{"formula": "TaRbSe₃", "sg": "#186", "xc": "hybrid DFT (HSE06)", "computed Eg [eV]": 0.22}